First-principles data

Calculations on SnSi3C4 (P-43m, No. 215) with PBE+D3 yield a unit-cell volume of 93.53 Å³, a number of formula units Z of 1 and a volume per atom of 11.69 Å³.
Calculations on potassium gold carbide (KAuC2) (P4/mmm, No. 123) with r2SCAN yield a conventional cell volume (4 atoms) of 93.88 Å³ and a volume per atom of 23.47 Å³.
With EAM (force field), we obtain for the Ag-Al compound AgAl7 (P4/mmm, No. 123) a conventional cell volume (8 atoms) of 133.3 Å³.
Calculations on tin germanide (Sn5Ge7) (C2, No. 5) with LDA yield a unit cell volume (24 atoms) of 561.5 Å³.
Calculations on Cs3Pd6Tl2Pb2Sn2 (P-3m1, No. 164) with r2SCAN+rVV10 yield a conventional cell volume of 525.5 Å³ and a number of atoms in the cell of 15.
Calculations on rhombohedral Sb (R-3m) with PET-MAD-S 1.6 (machine-learned potential) yield a conventional cell volume (hexagonal axes, 6 atoms) of 190.1 Å³.
Calculations on lead palladium oxide (PbPd2O3) (Cmmm, No. 65) with PET-OMat-S (machine-learned potential) yield a unit cell volume (12 atoms) of 181.6 Å³ and a volume per atom of 15.14 Å³.
With MACE-MPA-0 (machine-learned potential), we obtain for HfSnSi2CGe3 (Cm, No. 8) a conventional cell volume (Z = 2) of 321.8 Å³.
With r2SCAN, we obtain for calcium scandium aluminum antimonide (Ca3ScAlSb4) (Pnma, No. 62) a cell volume V of 1043 Å³ and a number of formula units Z of 4.
Calculations on La3Te2I2 (R-3m, No. 166) with vdW-DF3-opt2 yield a unit cell volume (hexagonal axes) of 764.4 Å³ and a number of formula units Z of 3.
With PET-MAD-S 1.6 (machine-learned potential), we obtain for tetragonal WO3 (P4/nmm, No. 129) a conventional cell volume (8 atoms) of 111.1 Å³.
Calculations on Ba3SbClBr2 (P4/mmm, No. 123) with HSE06 yield a unit cell volume of 306.8 Å³ and a number of atoms in the cell of 7.
With HSE06, we obtain for Ge18AsN23 (Pm) a cell volume (Z = 1) of 526.7 Å³ and a volume per atom of 12.54 Å³.
Calculations on francium lutetium selenide (FrLuSe2) (R-3m, No. 166) with r2SCAN+SOC yield a cell volume V (hexagonal axes) of 384.0 Å³ and a number of formula units Z of 3.
Calculations on Ru(CN)2 (P-31m, No. 162) with r2SCAN yield a unit cell volume of 195.2 Å³ and a number of formula units Z of 3.
Calculations on AgCdPS4 (C2, No. 5) with PET-MAD-S 1.6 (machine-learned potential) yield a unit cell volume (14 atoms) of 343.7 Å³ and a volume per atom of 24.55 Å³.
Calculations on MgCr2Ir3 (P4/mmm) with r2SCAN yield a volume of the conventional unit cell of 84.48 Å³ and a number of atoms in the cell of 6.
Calculations on 1T-TiS2 (P-3m1, No. 164) with rev-vdW-DF2 yield a cell volume V (Z = 1) of 56.43 Å³ and a volume per atom of 18.81 Å³.
With r2SCAN+rVV10, we obtain for the Cs-Cu-Bi compound Cs5CuBi2 (R-3m, No. 166) a unit cell volume (hexagonal axes, 24 atoms) of 1079 Å³.
Calculations on the Mn-Cr-Sn compound Mn2CrSn (F-43m, No. 216) with HSE06 yield a volume of the unit cell (16 atoms) of 304.1 Å³ and a volume per atom of 19.01 Å³.
With r2SCAN+U, we obtain for Li2PbNiO4 (Imma) a unit cell volume of 333.8 Å³ and a number of atoms in the cell of 32.
Calculations on cesium vanadium molybdenum oxide (Cs2VMo3O12) (C2, No. 5) with PBE+U yield a cell volume (36 atoms) of 563.4 Å³.
With PBEsol, we obtain for the Fe-Al compound Fe3Al (Immm, No. 71) a unit cell volume (Z = 2) of 90.73 Å³.
With HSEsol, we obtain for Bi3O4Cl (C2/c, No. 15) a unit cell volume of 587.8 Å³ and a number of atoms in the cell of 32.
Calculations on SiI3 (R-3) with HSE06+D3 yield a cell volume (hexagonal axes, 24 atoms) of 1097 Å³.
With PBEsol, we obtain for palladium nickel silicide (PdNiSi2) (Pmn2_1, No. 31) a unit cell volume of 105.9 Å³, a number of formula units Z of 2 and a volume per atom of 13.24 Å³.
With MACE-MPA-0 (machine-learned potential), we obtain for Cu2ZnSiO4 (P-3m1, No. 164) a cell volume of 87.07 Å³ and a number of formula units Z of 1.
Calculations on ordered Cd0.5Zn0.5Se0.75Te0.25 (P3m1, No. 156) with r2SCAN yield a unit cell volume (8 atoms) of 216.4 Å³ and a volume per atom of 27.05 Å³.
With r2SCAN, we obtain for omeiite (OsAs2) a cell volume V of 102.4 Å³ and a number of formula units Z of 2.
Calculations on Cu2ZrGeO6 (P1, No. 1) with r2SCAN yield a volume of the conventional unit cell (Z = 1) of 105.2 Å³.
With r2SCAN+rVV10, we obtain for TcClF3 (P2_1, No. 4) a cell volume V of 167.1 Å³ and a number of atoms in the cell of 10.
With HSE06, we obtain for SnTe2 (Pa-3) a cell volume of 439.8 Å³ and a number of formula units Z of 4.